Computed values

Within r2SCAN, LaCoC (space group P2_1/c) is found to have a Co quadrupolar coupling magnitude of 86.9 MHz, a highest ν_NQR(Co) of 18.6 MHz, a V_zz at the C nucleus of 2.82 ×10²¹ V/m² and an asymmetry parameter of the electric field gradient at C of 0.75.
Ba3Sr3Ag2Au (space group P-62m) was studied in r2SCAN, where its Sr quadrupolar coupling magnitude equals 14.5 MHz, its highest ν_NQR(Sr) equals 2.32 MHz, its V_zz at the Ag nucleus equals 1.53 ×10²¹ V/m² and its asymmetry parameter of the electric field gradient at Ag equals 0.00.